Simulation summary

lanthanum magnesium nickel silicide LaMgNiSi$_2$ (space group I$\bar{4}$m2, tetragonal) | DFT (r2SCAN) | lightness in the CIE L*a*b* color space 73 | CIELAB red-green coordinate a* 2 | b* (CIELAB color) 0.00 | C*$_{ab}$ 2
titanium cobalt germanide TiCoGe$_2$ (space group Pbam, orthorhombic) | DFT (r2SCAN) | density of states at the Fermi level 0.56 per eV per atom
FePd$_6$Ag intermetallic (space group Fm$\bar{3}$m, cubic), double counting: fixed, bands: r2scan, kelvin: 600 | r²SCAN+DMFT at 600 K with a fixed double counting | proportion of states on the magnetic ions at the poorer edge of the DMFT band gap, defined as 0 if the gap is absent or set by a broad band 0.00 % | mean persistent Fe moment (DMFT) 3.13 μB
cadmium gallium aluminum telluride CdGaAlTe$_4$ (space group I$\bar{4}$, tetragonal) | AFQMC on the volume (with the RPA's size correction) | bulk modulus K calculated with AFQMC 34.4 GPa | V$_0$ (AFQMC) 31.96 A^3/atom | AFQMC volume correction -2.8 %
titanium tin osmium oxide Ti$_3$Sn$_{12}$OsO$_{32}$ (space group Fmmm, orthorhombic) | r²SCANh | calculated energy gap including spin-orbit interaction 1.73 eV | calculated density 6.78 g/cm^3 | decomposition energy (negative if stable) 24 meV atom⁻¹
BaAlCr2O8 (space group P1) | r²SCAN+U shifted to the HSE06 gap | long-wavelength limit of the optical refractive index n$_∞$ 2.29 | electronic dielectric constant 5.23 | 589 nm refractive index 1.56 | zero-frequency electronic birefringence Δn(0) 0.414 | refractive-index anisotropy at 589 nm 1.469 | direct absorption edge (α = 1 μm⁻¹) 1.58 eV
GePtSe (space group P2$_1$3, cubic) | DFT (r2SCAN) | main component V$_{zz}$ of the EFG tensor at Ge 13.3 ×10²¹ V/m² | asymmetry parameter of the electric field gradient at Ge 0.00 | size of the Ge NMR quadrupolar coupling C$_Q$ 63.0 MHz | highest Ge NQR frequency 10.5 MHz | main component V$_{zz}$ of the EFG tensor at Se -1.35 ×10²¹ V/m² | asymmetry parameter of the electric field gradient at Se 0.00
alpha-ruthenium tetraphosphide (space group P2$_1$/c, monoclinic), (1 1 1) face | DFT (r2SCAN) | E$_{surf}$ 1.2 J m-2
strontium tin fluoride SrSnF$_6$ (space group P312, trigonal), +5.4% shear strain between [11-20] and [1-100] | DFT (r2SCAN) | softest optical mode frequency at q = 0 (negative if unstable) 48.62 cm⁻¹ | average electronic part of the relative permittivity 1.975 | orientationally averaged refractive index in the long-wavelength limit 1.405
ordered In$_{0.25}$Al$_{0.75}$P (space group R3m, rhombohedral) | DFT-PBEsol | mean atomic volume 22 A^3/atom
platinum germanide Pt$_5$Ge (space group P$\bar{1}$, triclinic) | DFT (r2SCAN) | plasma frequency 5.10 eV | rms band velocity at the Fermi level 4.46 ×10⁵ m/s | bulk resistivity × electron mean free path 9.48 ×10⁻¹⁶ Ω m² | ω$_p$,min 4.60 eV | largest principal value of ω$_p$ 5.70 eV | figure of merit ρλ along the optimal transport axis 8.11 ×10⁻¹⁶ Ω m²
BaNiPdGa (space group R3m) | DFT (r2SCAN) | Ba 5p orbital occupancy per atom 6.0 | occupied Ba 5p band center relative to the Fermi level -13.91 eV | Ni 3d orbital occupancy per atom 9.0 | occupied Ni 3d band center relative to the Fermi level -1.49 eV | Pd 4d orbital occupancy per atom 9.4 | occupied Pd 4d band center relative to the Fermi level -3.40 eV
BiCTi$_2$ (space group Pmmn, orthorhombic) | r²SCAN+rVV10 | average Bader volume of Ti 10.7 Å3 | average Bader volume of C 13.3 Å3 | average Bader volume of Bi 35.7 Å3
trigonal SrMg$_2$As$_2$ (0001) on top of hexagonal MoS$_2$ (0001), fit 2 | r²SCAN+rVV10 with HSE06 band edges | VBM of SrMg$_2$As$_2$ relative to MoS$_2$ 1.12 eV | CBM of SrMg$_2$As$_2$ relative to MoS$_2$ 1.53 eV
YbCl2 (space group Pbca) | r²SCANh | enthalpy of formation -2.7 eV atom⁻¹; vs measured: formation enthalpy = -184.5 kcal/mol (298 K, solution calorimetry)
rhombohedral CuLaO$_3$ | r²SCAN+U | modulus of elasticity in shear 71 GPa | modulus of elasticity 187 GPa
zinc tantalum vanadium oxide ZnTaVO$_6$ (space group Cm, monoclinic) | DFT (r2SCAN) | enthalpy of formation -2.5 eV atom⁻¹
HfNbGe2Sb2 (space group P4mm) | DFT (r2SCAN) | imaginary part of the interband dielectric function at 0.5 eV 32 | imaginary part of the interband dielectric function at 0.75 eV 21 | imaginary part of the interband dielectric function at 1 eV 16 | imaginary part of the interband dielectric function at 1.25 eV 16 | imaginary part of the interband dielectric function at 1.5 eV 12 | imaginary part of the interband dielectric function at 2 eV 20
Hg$_5$STe$_5$Zn (space group P3m1, trigonal), on the lattice of Cd5ZnSTe5 | r²SCAN+SOC (remark: doubtful: so small a gap may close between the k-points) | calculated band-gap energy 0.1 eV
C$_{13}$H$_{14}$O$_3$S (space group P$\bar{1}$, triclinic) | r²SCAN+rVV10 | electron effective mass m* 3.40 m_e
V2CoRh (space group P4/mmm) | DFT (r2SCAN) | highest spin moment in any atom-centred sphere 1.18 μB
lithium calcium germanide LiCaGe$_2$ (space group Pnma, orthorhombic) | DFT (r2SCAN) | enthalpy of formation -0.6 eV atom⁻¹
NbRuIrCo intermetallic (space group Pmmm, orthorhombic) | hybrid DFT (HSE06) | softest optical mode frequency at q = 0 (negative if unstable) 150.7 cm⁻¹
AsGaO$_6$Sn (space group P$\bar{3}$1c, trigonal), at 300 K | DFT (r2SCAN) | lattice component of thermal conductivity (κ$_l$) 23 W/(m·K) | κ$_{lat}$ without phonon-isotope scattering 23 W/(m·K) | lattice thermal conductivity κ$_L$ for 100 nm grains 11 W/(m·K) | lattice thermal diffusivity 8.0 mm²/s | isochoric heat capacity per unit volume 2.87 MJ/(m³ K) | anharmonic linewidth/frequency (heat-capacity-weighted, %) 0.97